Computed values

According to r2SCAN with HSE06 band edges, Mg on Ge's site in post-perovskite MgGeO3 (Cmcm) (in the growth that favours it most) (remark: further charges may be stable) has a defect formation energy at mid-gap of 1.31 eV. At the DFT (r2SCAN) level, Pd8Ag2Bi (C2/m) shows an interband ε2 at 3 eV of 11 and an interband ε2 at 5 eV of 5.6.